According to DFT-r2SCAN, Li$_7$TaO$_6$ in R3, No. 146 has a dimensionless Fröhlich hole–LO-phonon coupling strength of 4.4 and an electron Fröhlich coupling constant of 6.1.